CaTi4O9 (P4/m) by r²SCAN => net moment 0.00 μB per formula unit
GeRu2O5 (Pmn2_1) by r²SCAN (remark: the magnetic order is undecided) => total spin moment 0.4 μB/formula unit
Co2VSe3 (P2_1/m) by r²SCAN (remark: the magnetic order is undecided) => magnetic moment 0.00 μB/formula unit
ScVN2 (P63/mmc) by r²SCAN => total magnetic moment 0.00 μB per formula unit
Mn2Mo3Pt2Ni3 (P4/mmm) by PBEsol+SOC (remark: another spin order may be lower) => total spin moment per formula unit 7.50 μB
BiIn2Te4 (I4/m) by r²SCAN+rVV10 => net magnetic moment 0.00 μB/formula unit
Co3Ni3Cu (P6_3/m) by HSE => magnetic moment 8.30 μB/formula unit
LiZnVO4 (lithium zinc vanadate) (P4_122) by PBE+U => total spin moment 0.00 μB per formula unit
Y3MgSn2 (Immm) by r²SCAN (remark: the magnetic order is undecided) => net moment 0.39 μB/formula unit
TaVN3 (Pnma) by r²SCAN => total magnetic moment per formula unit 0.00 μB
Na2NiC2O6 (R-3) by r²SCAN => total spin moment per formula unit 0.00 μB
VS (vanadium monosulfide) (P6_3/mmc) by r²SCAN+rVV10 => net magnetic moment 0.00 μB/formula unit
FeCrO2(OH)2 (Pm) by r²SCAN+U => total spin moment 2.0 μB/formula unit
Bi2Ge2Te5 (P3m1) by r²SCAN+D4 => net moment 0.00 μB per formula unit
UAs2 (uranium diarsenide) (P4/nmm) by PBEsol+SOC (remark: other calculations of this phase find no net moment) => net magnetic moment 1.00 μB per formula unit
EuRu2Sb2 (I4/mmm) by r²SCAN => net moment 6.98 μB per formula unit
Pd2HfIn (Fm-3m) by r²SCAN+rVV10 => net magnetic moment 0.00 μB/formula unit
NH4NiCl3 (P6_3) by r²SCAN => net moment 0.00 μB/formula unit
RbCr2Cl5 (P4/mmm) by GGA-PBE => total magnetic moment 0.00 μB/formula unit
Mg4Te3Se (Pmn21) by r²SCAN => magnetic moment 0.00 μB per formula unit
Sr2Ga2F10·H2O (Cmce) by r²SCAN => total spin moment per formula unit 0.00 μB
K3YU2Te6 (C2/m) by r²SCAN+rVV10 => total magnetic moment per formula unit 6.0 μB
Ta3Hf2MnSb2 (Pm) by GGA-PBE (remark: another spin order may be lower) => net moment 0.92 μB per formula unit
Rb2CaVF6 (Fm-3m) by r²SCAN+U (remark: the magnetic order is undecided) => net moment per formula unit 3.0 μB
W3SiN5 (P-3) by r²SCAN => magnetic moment per formula unit 0.00 μB
Ag2VO2(PO4) (C2/m) by r²SCAN => total magnetic moment 0.00 μB per formula unit
wolframite-type gallium tantalate by r²SCAN => net magnetic moment 0.00 μB/formula unit
PuMg2H7 (P41212) by r²SCAN => net magnetic moment per formula unit 5.0 μB
MnPt3Se8 (R-3m) by r²SCAN+rVV10 => total spin moment 0.00 μB per formula unit
Ce2In (P6_3/mmc) by HSE03 => magnetic moment 2.96 μB/formula unit
K2Mn2SbP (P4mm) by r²SCAN => total spin moment per formula unit 0.00 μB
BaMnAs2O8 (C2/m) by GGA-PBEsol (remark: not the ground state) => total magnetic moment 3.0 μB/formula unit